## Cm(OH)2Br in P2_1/m
r2SCAN results
Br-site Vzz: 7.97 ×10²¹ V/m²
Br-site field-gradient asymmetry parameter: 0.63
unsigned quadrupole coupling constant (QCC) of Br: 59.5 MHz
highest NQR transition frequency for Br: 31.6 MHz

## CrBa2H6 in Fm-3m
r2SCAN results
Ba-site Vzz: 0.00 ×10²¹ V/m²
Cr-site Vzz: 0.00 ×10²¹ V/m²
H-site Vzz: 0.45 ×10²¹ V/m²
H-site field-gradient asymmetry parameter: 0.00
unsigned quadrupole coupling constant (QCC) of H: 0.031 MHz
highest NQR transition frequency for H: 0.023 MHz

## Ga4Au3PtBa2 in P-4m2
r2SCAN results
Ba-site Vzz: 0.16 ×10²¹ V/m²
unsigned quadrupole coupling constant (QCC) of Ba: 0.931 MHz
highest NQR transition frequency for Ba: 0.465 MHz

## CuAgLi2Br4 in Pmn2_1
r2SCAN+rVV10 results
Cu-site Vzz: -0.42 ×10²¹ V/m²
Cu-site field-gradient asymmetry parameter: 0.38
unsigned quadrupole coupling constant (QCC) of Cu: 2.23 MHz
highest NQR transition frequency for Cu: 1.14 MHz

## Tl3In3SnI8 in R-3m
r2SCAN+rVV10 results
Tl-site Vzz: 3.23 ×10²¹ V/m²
Tl-site field-gradient asymmetry parameter: 0.58
In-site Vzz: 1.21 ×10²¹ V/m²
In-site field-gradient asymmetry parameter: 0.51
unsigned quadrupole coupling constant (QCC) of In: 22.7 MHz
highest NQR transition frequency for In: 3.70 MHz

## Pd4YAs2 in Cmmm
r2SCAN results
Y-site Vzz: -5.09 ×10²¹ V/m²
Y-site field-gradient asymmetry parameter: 0.25
As-site Vzz: 13.0 ×10²¹ V/m²
As-site field-gradient asymmetry parameter: 0.11
unsigned quadrupole coupling constant (QCC) of As: 97.5 MHz
highest NQR transition frequency for As: 48.8 MHz

## BiYBa2O6 in C2/m
r2SCAN results
Bi-site Vzz: 0.85 ×10²¹ V/m²
Bi-site field-gradient asymmetry parameter: 0.83
unsigned quadrupole coupling constant (QCC) of Bi: 8.65 MHz
highest NQR transition frequency for Bi: 1.36 MHz

## K2RbAsO4 in I-42m
r2SCAN results
O-site Vzz: 12.1 ×10²¹ V/m²
O-site field-gradient asymmetry parameter: 0.18
unsigned quadrupole coupling constant (QCC) of O: 7.49 MHz
highest NQR transition frequency for O: 2.23 MHz

## CrCoGe in P63/mmc
r2SCAN results
Cr-site Vzz: -0.23 ×10²¹ V/m²
Cr-site field-gradient asymmetry parameter: 0.00
unsigned quadrupole coupling constant (QCC) of Cr: 0.837 MHz
highest NQR transition frequency for Cr: 0.419 MHz
Co-site Vzz: 2.11 ×10²¹ V/m²
Co-site field-gradient asymmetry parameter: 0.00

## ScAgBaSe3 in P2_1/m
r2SCAN+rVV10 results
Ag-site Vzz: 2.36 ×10²¹ V/m²
Ag-site field-gradient asymmetry parameter: 0.32
Ba-site Vzz: 2.85 ×10²¹ V/m²
Ba-site field-gradient asymmetry parameter: 0.64
unsigned quadrupole coupling constant (QCC) of Ba: 16.3 MHz
highest NQR transition frequency for Ba: 8.68 MHz

## Hf6AuIn in Pm-3
r2SCAN results
Hf-site Vzz: 18.4 ×10²¹ V/m²
Hf-site field-gradient asymmetry parameter: 0.53
unsigned quadrupole coupling constant (QCC) of Hf: 1501 MHz
highest NQR transition frequency for Hf: 312 MHz
Au-site Vzz: 0.00 ×10²¹ V/m²
In-site Vzz: 0.00 ×10²¹ V/m²

## InCeCs2Cl6 in Pmmn
r2SCAN+U results
Cs-site Vzz: -3.02 ×10²¹ V/m²
Cs-site field-gradient asymmetry parameter: 0.75
unsigned quadrupole coupling constant (QCC) of Cs: 0.250 MHz
highest NQR transition frequency for Cs: 0.050 MHz
In-site Vzz: 1.80 ×10²¹ V/m²
In-site field-gradient asymmetry parameter: 0.80

## Bi3PtBa in Pmn2_1
r2SCAN+rVV10 results
Ba-site Vzz: 5.87 ×10²¹ V/m²
Ba-site field-gradient asymmetry parameter: 0.72
unsigned quadrupole coupling constant (QCC) of Ba: 33.5 MHz
highest NQR transition frequency for Ba: 18.1 MHz

## CrPtTe4 in P2/m
r2SCAN+rVV10 results
Cr-site Vzz: 1.34 ×10²¹ V/m²
Cr-site field-gradient asymmetry parameter: 0.43
unsigned quadrupole coupling constant (QCC) of Cr: 4.86 MHz
highest NQR transition frequency for Cr: 2.50 MHz

## CaLaCuTeSe2 in Cmcm
r2SCAN+rVV10 results
Ca-site Vzz: -1.68 ×10²¹ V/m²
Ca-site field-gradient asymmetry parameter: 0.23
unsigned quadrupole coupling constant (QCC) of Ca: 1.65 MHz
highest NQR transition frequency for Ca: 0.352 MHz
La-site Vzz: 4.61 ×10²¹ V/m²
La-site field-gradient asymmetry parameter: 0.06

## CaBa2Si2O6 in R-3m
r2SCAN results
Ba-site Vzz: 14.0 ×10²¹ V/m²
Ba-site field-gradient asymmetry parameter: 0.00
unsigned quadrupole coupling constant (QCC) of Ba: 79.7 MHz
highest NQR transition frequency for Ba: 39.8 MHz
Ca-site Vzz: 0.09 ×10²¹ V/m²
Ca-site field-gradient asymmetry parameter: 0.00

## ZrHgRb2Cl6 in R-3
r2SCAN+rVV10 results
Rb-site Vzz: 0.73 ×10²¹ V/m²
Rb-site field-gradient asymmetry parameter: 0.00
unsigned quadrupole coupling constant (QCC) of Rb: 2.35 MHz
highest NQR transition frequency for Rb: 1.18 MHz
Zr-site Vzz: 0.68 ×10²¹ V/m²
Zr-site field-gradient asymmetry parameter: 0.00

## SnIr5Ca2Si2 in P4/mbm
r2SCAN results
Si-site Vzz: -1.90 ×10²¹ V/m²

## Mo2YSi2C in P4/mmm
r2SCAN results
Y-site Vzz: -7.76 ×10²¹ V/m²
Y-site field-gradient asymmetry parameter: 0.00
Mo-site Vzz: 17.8 ×10²¹ V/m²
Mo-site field-gradient asymmetry parameter: 0.49
unsigned quadrupole coupling constant (QCC) of Mo: 9.46 MHz
highest NQR transition frequency for Mo: 2.72 MHz

## Ca4MgGa2 in R-3m
r2SCAN results
Mg-site Vzz: -0.17 ×10²¹ V/m²
Mg-site field-gradient asymmetry parameter: 0.00
unsigned quadrupole coupling constant (QCC) of Mg: 0.839 MHz
highest NQR transition frequency for Mg: 0.252 MHz
Ga-site Vzz: -0.95 ×10²¹ V/m²
Ga-site field-gradient asymmetry parameter: 0.00

## CaReO4 in Pbcn
r2SCAN results
Ca-site Vzz: -1.44 ×10²¹ V/m²
Ca-site field-gradient asymmetry parameter: 0.07
unsigned quadrupole coupling constant (QCC) of Ca: 1.43 MHz
highest NQR transition frequency for Ca: 0.305 MHz
Re-site Vzz: 10.2 ×10²¹ V/m²
Re-site field-gradient asymmetry parameter: 0.98

## Ag3ZnIn2 in C2/c
r2SCAN results
Zn-site Vzz: -3.36 ×10²¹ V/m²
Zn-site field-gradient asymmetry parameter: 0.95
unsigned quadrupole coupling constant (QCC) of Zn: 9.91 MHz
highest NQR transition frequency for Zn: 2.64 MHz
In-site Vzz: 6.84 ×10²¹ V/m²
In-site field-gradient asymmetry parameter: 0.55

## orthorhombic PbCsBr3 in Pnma
r2SCAN+rVV10 results
Cs-site Vzz: 3.70 ×10²¹ V/m²
Cs-site field-gradient asymmetry parameter: 0.86
unsigned quadrupole coupling constant (QCC) of Cs: 0.307 MHz
highest NQR transition frequency for Cs: 0.061 MHz
Pb-site Vzz: -11.1 ×10²¹ V/m²
Pb-site field-gradient asymmetry parameter: 0.74

## Rb2LiTiCl6 in C2/m
r2SCAN+U+rVV10 results
Rb-site Vzz: 1.31 ×10²¹ V/m²
Rb-site field-gradient asymmetry parameter: 0.09
unsigned quadrupole coupling constant (QCC) of Rb: 4.23 MHz
highest NQR transition frequency for Rb: 2.12 MHz
Li-site Vzz: 0.05 ×10²¹ V/m²
Li-site field-gradient asymmetry parameter: 0.41

## Hf2FeRh in P4/mmm
r2SCAN results
Rh-site Vzz: -3.72 ×10²¹ V/m²
Rh-site field-gradient asymmetry parameter: 0.00

## AlAg2Pd8 in C2/m
r2SCAN results
Ag-site Vzz: -1.05 ×10²¹ V/m²
Ag-site field-gradient asymmetry parameter: 0.27
Al-site Vzz: -0.49 ×10²¹ V/m²
Al-site field-gradient asymmetry parameter: 0.41
unsigned quadrupole coupling constant (QCC) of Al: 1.75 MHz
highest NQR transition frequency for Al: 0.508 MHz

## BaSrSb2As2 in Pm
r2SCAN+rVV10 results
Ba-site Vzz: 1.54 ×10²¹ V/m²
Ba-site field-gradient asymmetry parameter: 0.80
unsigned quadrupole coupling constant (QCC) of Ba: 8.81 MHz
highest NQR transition frequency for Ba: 4.85 MHz
Sr-site Vzz: -0.62 ×10²¹ V/m²
Sr-site field-gradient asymmetry parameter: 0.97

## ZnCu2O4 in Fd-3m
r2SCAN results
Cu-site Vzz: -1.03 ×10²¹ V/m²
Cu-site field-gradient asymmetry parameter: 0.00
unsigned quadrupole coupling constant (QCC) of Cu: 5.47 MHz
highest NQR transition frequency for Cu: 2.73 MHz
Zn-site Vzz: 0.00 ×10²¹ V/m²
O-site Vzz: 1.51 ×10²¹ V/m²

## Ir4FeLa2Ge3 in P-4m2
r2SCAN results
La-site Vzz: 3.65 ×10²¹ V/m²
La-site field-gradient asymmetry parameter: 0.21
unsigned quadrupole coupling constant (QCC) of La: 18.2 MHz
highest NQR transition frequency for La: 3.88 MHz
Fe-site Vzz: 1.44 ×10²¹ V/m²
Fe-site field-gradient asymmetry parameter: 0.00

## NiNa3O3 in P-1
r2SCAN+U results
Ni-site Vzz: -5.89 ×10²¹ V/m²
Ni-site field-gradient asymmetry parameter: 0.92
unsigned quadrupole coupling constant (QCC) of Ni: 23.1 MHz
highest NQR transition frequency for Ni: 13.1 MHz

## Cs2NpO2Cl4 in C2/m
r2SCAN+U results
Cs-site Vzz: 2.96 ×10²¹ V/m²
Cs-site field-gradient asymmetry parameter: 0.78
unsigned quadrupole coupling constant (QCC) of Cs: 0.245 MHz
highest NQR transition frequency for Cs: 0.049 MHz
O-site Vzz: 2.22 ×10²¹ V/m²
O-site field-gradient asymmetry parameter: 0.17

## GaZnIrCa in C2/m
r2SCAN results
Ca-site Vzz: 2.85 ×10²¹ V/m²
Ca-site field-gradient asymmetry parameter: 0.92
unsigned quadrupole coupling constant (QCC) of Ca: 2.82 MHz
highest NQR transition frequency for Ca: 0.549 MHz
Zn-site Vzz: 8.75 ×10²¹ V/m²
Zn-site field-gradient asymmetry parameter: 0.49